First-principles data

compound & symmetry & method & result \\
\hline
tetragonal Ta₂NiPd₆ & #136 & DFT-r2SCAN & unscreened free-electron (Drude) plasma energy 3.20 eV; minimum unscreened ħω_p over polarizations 3.09 eV; energy of the lowest plasmon mode 10.06 eV; solar absorptance of an opaque sample 42 %; luminous transmittance T_lum for a 10 nm thin film 16 %; width of the hyperbolic region 0.00 eV \\
Mg2RhIn2 & I41/amd & DFT-r2SCAN & unscreened free-electron (Drude) plasma energy 5.83 eV; minimum unscreened ħω_p over polarizations 4.50 eV; energy of the lowest plasmon mode 11.77 eV; quasi-static Q_LSPR (−ε1/ε2) at 633 nm 0.52; solar absorptance of an opaque sample 32 %; luminous transmittance T_lum for a 10 nm thin film 28 % \\
CaY2In & P4/mmm & DFT-r2SCAN & unscreened free-electron (Drude) plasma energy 2.79 eV; minimum unscreened ħω_p over polarizations 1.96 eV; energy of the lowest plasmon mode 11.89 eV; quasi-static Q_LSPR (−ε1/ε2) at 633 nm 0.51; solar absorptance of an opaque sample 45 %; luminous transmittance T_lum for a 10 nm thin film 39 % \\
orthorhombic ScZr₂Ru & #71 & DFT-r2SCAN & unscreened free-electron (Drude) plasma energy 4.10 eV; minimum unscreened ħω_p over polarizations 3.88 eV; energy of the lowest plasmon mode 9.70 eV; solar absorptance of an opaque sample 43 %; luminous transmittance T_lum for a 10 nm thin film 19 %; width of the hyperbolic region 0.00 eV \\
cubic TaFe₄Ru & #216 & DFT-r2SCAN & unscreened free-electron (Drude) plasma energy 3.42 eV; energy of the lowest plasmon mode 9.83 eV; solar absorptance of an opaque sample 40 %; luminous transmittance T_lum for a 10 nm thin film 14 %; absorptive part ε2 of the interband dielectric function averaged from 800 to 2500 nm 45 \\
rhombohedral CaMo₆Te₈ & #148 & r²SCAN+rVV10 & unscreened free-electron (Drude) plasma energy 1.10 eV; minimum unscreened ħω_p over polarizations 0.79 eV; energy of the lowest plasmon mode 19.22 eV; solar absorptance of an opaque sample 60 %; luminous transmittance T_lum for a 10 nm thin film 29 %; width of the hyperbolic region 0.00 eV \\
orthorhombic ZrIr & #63 & DFT-r2SCAN & unscreened free-electron (Drude) plasma energy 4.65 eV; minimum unscreened ħω_p over polarizations 3.37 eV; energy of the lowest plasmon mode 15.37 eV; solar absorptance of an opaque sample 42 %; luminous transmittance T_lum for a 10 nm thin film 19 %; width of the hyperbolic region 0.00 eV \\
Ni3PS & P21/m & DFT-r2SCAN & unscreened free-electron (Drude) plasma energy 3.62 eV; minimum unscreened ħω_p over polarizations 2.75 eV; energy of the lowest plasmon mode 4.34 eV; above-plasmon transparency window width 0.00 eV; quasi-static Q_LSPR (−ε1/ε2) at 633 nm 0.32; solar absorptance of an opaque sample 40 % \\
Ca2Rh4InSb3 & P-4m2 & DFT-r2SCAN & unscreened free-electron (Drude) plasma energy 3.57 eV; minimum unscreened ħω_p over polarizations 3.02 eV; energy of the lowest plasmon mode 13.96 eV; quasi-static Q_LSPR (−ε1/ε2) at 633 nm 0.33; solar absorptance of an opaque sample 41 %; luminous transmittance T_lum for a 10 nm thin film 36 % \\
monoclinic Y₈As₃S₄ & #12 & DFT-r2SCAN & unscreened free-electron (Drude) plasma energy 2.84 eV; energy of the lowest plasmon mode 16.83 eV; quasi-static Q_LSPR (−ε1/ε2) at 633 nm 0.25; solar absorptance of an opaque sample 52 %; luminous transmittance T_lum for a 10 nm thin film 63 %; width of the hyperbolic region 0.00 eV \\
hexagonal Er₂Ni₁₂As₇ & #174 & DFT-r2SCAN & unscreened free-electron (Drude) plasma energy 1.97 eV; minimum unscreened ħω_p over polarizations 1.29 eV; energy of the lowest plasmon mode 19.03 eV; solar absorptance of an opaque sample 45 %; luminous transmittance T_lum for a 10 nm thin film 33 %; width of the hyperbolic region 0.00 eV \\
cubic BaSr₇Nb₈O₂₄ & #221 & DFT-r2SCAN & unscreened free-electron (Drude) plasma energy 4.73 eV; energy of the lowest plasmon mode 2.22 eV; above-plasmon transparency window width 0.53 eV; quasi-static Q_LSPR (−ε1/ε2) at 633 nm 5.0; solar absorptance of an opaque sample 34 %; luminous transmittance T_lum for a 10 nm thin film 97 % \\
Ca5Pt2Sn & I4/mcm & DFT-r2SCAN & unscreened free-electron (Drude) plasma energy 2.30 eV; minimum unscreened ħω_p over polarizations 1.98 eV; energy of the lowest plasmon mode 10.89 eV; quasi-static Q_LSPR (−ε1/ε2) at 633 nm 0.09; solar absorptance of an opaque sample 50 %; luminous transmittance T_lum for a 10 nm thin film 34 % \\
hexagonal PdAgZn₆ & #187 & DFT-r2SCAN & unscreened free-electron (Drude) plasma energy 8.49 eV; minimum unscreened ħω_p over polarizations 8.24 eV; energy of the lowest plasmon mode 12.34 eV; quasi-static Q_LSPR (−ε1/ε2) at 633 nm 2.0; solar absorptance of an opaque sample 22 %; luminous transmittance T_lum for a 10 nm thin film 43 % \\
tetragonal La₂Zn₄InAl₃ & #115 & DFT-r2SCAN & unscreened free-electron (Drude) plasma energy 4.67 eV; minimum unscreened ħω_p over polarizations 3.70 eV; energy of the lowest plasmon mode 12.95 eV; solar absorptance of an opaque sample 41 %; luminous transmittance T_lum for a 10 nm thin film 18 %; width of the hyperbolic region 0.00 eV \\
rhombohedral PdPt₄Zn₂ & #166 & DFT-r2SCAN & unscreened free-electron (Drude) plasma energy 6.45 eV; minimum unscreened ħω_p over polarizations 3.45 eV; energy of the lowest plasmon mode 22.84 eV; quasi-static Q_LSPR (−ε1/ε2) at 633 nm 0.57; solar absorptance of an opaque sample 29 %; luminous transmittance T_lum for a 10 nm thin film 24 % \\
monoclinic TiRhPt₄ & #12 & DFT-r2SCAN & unscreened free-electron (Drude) plasma energy 4.74 eV; minimum unscreened ħω_p over polarizations 4.37 eV; quasi-static Q_LSPR (−ε1/ε2) at 633 nm 0.17; solar absorptance of an opaque sample 30 %; luminous transmittance T_lum for a 10 nm thin film 12 %; width of the hyperbolic region 0.00 eV \\
cubic HoCu₄Ag & #216 & DFT-r2SCAN & unscreened free-electron (Drude) plasma energy 3.72 eV; energy of the lowest plasmon mode 10.24 eV; quasi-static Q_LSPR (−ε1/ε2) at 633 nm 0.08; solar absorptance of an opaque sample 36 %; luminous transmittance T_lum for a 10 nm thin film 24 %; absorptive part ε2 of the interband dielectric function averaged from 800 to 2500 nm 37 \\
HfTi2AuC & P4/mmm & DFT-r2SCAN & unscreened free-electron (Drude) plasma energy 2.76 eV; minimum unscreened ħω_p over polarizations 2.51 eV; energy of the lowest plasmon mode 13.69 eV; solar absorptance of an opaque sample 50 %; luminous transmittance T_lum for a 10 nm thin film 22 %; width of the hyperbolic region 0.00 eV \\
ScAuGa2 & P4/mmm & DFT-r2SCAN & unscreened free-electron (Drude) plasma energy 6.53 eV; minimum unscreened ħω_p over polarizations 6.09 eV; energy of the lowest plasmon mode 14.02 eV; quasi-static Q_LSPR (−ε1/ε2) at 633 nm 0.15; solar absorptance of an opaque sample 35 %; luminous transmittance T_lum for a 10 nm thin film 19 % \\
hexagonal NbS & #187 & DFT-r2SCAN & unscreened free-electron (Drude) plasma energy 6.09 eV; minimum unscreened ħω_p over polarizations 5.49 eV; energy of the lowest plasmon mode 1.83 eV; above-plasmon transparency window width 0.00 eV; solar absorptance of an opaque sample 43 %; luminous transmittance T_lum for a 10 nm thin film 34 % \\
monoclinic ordered NiGe₀.₇₅Si₀.₂₅ & #6 & DFT-r2SCAN & unscreened free-electron (Drude) plasma energy 5.19 eV; minimum unscreened ħω_p over polarizations 4.69 eV; energy of the lowest plasmon mode 19.42 eV; solar absorptance of an opaque sample 44 %; luminous transmittance T_lum for a 10 nm thin film 21 %; width of the hyperbolic region 0.00 eV \\
orthorhombic Ca₃Ir₂As₃ & #63 & DFT-r2SCAN & unscreened free-electron (Drude) plasma energy 3.26 eV; minimum unscreened ħω_p over polarizations 1.93 eV; energy of the lowest plasmon mode 15.98 eV; solar absorptance of an opaque sample 52 %; luminous transmittance T_lum for a 10 nm thin film 39 %; width of the hyperbolic region 0.00 eV \\
hexagonal IrZn₃ & #194 & DFT-r2SCAN & unscreened free-electron (Drude) plasma energy 6.04 eV; minimum unscreened ħω_p over polarizations 5.52 eV; energy of the lowest plasmon mode 16.90 eV; quasi-static Q_LSPR (−ε1/ε2) at 633 nm 0.49; solar absorptance of an opaque sample 33 %; luminous transmittance T_lum for a 10 nm thin film 30 % \\